DFT results

Al2As2KLa (space group Pm)
functional: PBE+D4
conventional cell volume (Z = 1): 186.0 Å³

MgO4Sr3 (space group Cmmm)
functional: rigid-ion Morse (force field)
conventional cell volume: 243.1 Å³
number of formula units Z: 2

Hg2Zn3S3Te2 (space group Cm)
functional: PET-OMat-S (machine-learned potential)
conventional cell volume: 522.0 Å³
number of formula units Z: 2
volume per atom: 26.10 Å³

Ag2Au2Br3Cl5 (space group P1)
functional: rVV10
conventional cell volume: 309.4 Å³
number of atoms in the cell: 12

La2WO6 (space group I-42m)
functional: DFT-PBEsol
conventional cell volume: 294.1 Å³
number of atoms in the cell: 18

Cd3S4Zn (space group P-4m2)
functional: PET-MAD-S 1.6 (machine-learned potential)
conventional cell volume: 190.3 Å³
number of formula units Z: 1

CH4N2Se (space group P4/nmm)
functional: HSE06+D3
conventional cell volume (Z = 2): 195.4 Å³

Sc2HfZr5N8 (space group I4/mmm)
functional: DFT-PBEsol
conventional cell volume (32 atoms): 370.1 Å³
volume per atom: 11.56 Å³